First-principles data

PBEsol run on Al2NP [P-4m2] finished: unit cell volume (4 atoms) = 59.04 Å³
SevenNet-0 (machine-learned potential) run on tetragonal O₆PbSnSr₂ [No. 87] finished: unit cell volume (20 atoms) = 291.8 Å³
PBEsol+D3(BJ) run on orthorhombic AsBaGeP [No. 24] finished: cell volume V (Z = 4) = 410.0 Å³
MACE-MPA-0+D3(BJ) (machine-learned potential) run on tetragonal mercury monobromide [No. 139] finished: cell volume V (8 atoms) = 252.6 Å³, volume per atom = 31.58 Å³
r2SCAN run on tetragonal FeI₄Na [No. 82] finished: volume of the conventional unit cell (12 atoms) = 549.8 Å³, volume per atom = 45.81 Å³
HSE06 run on Hf2MoFe [Fm-3m] finished: unit cell volume = 268.4 Å³, number of atoms in the cell = 16
r2SCAN run on hexagonal RhSe [No. 194] finished: unit-cell volume = 67.76 Å³, number of atoms in the cell = 4
HSE06+D3 run on monoclinic C₄H₉PO₄Te [No. 7] finished: unit cell volume (38 atoms) = 454.6 Å³, volume per atom = 11.96 Å³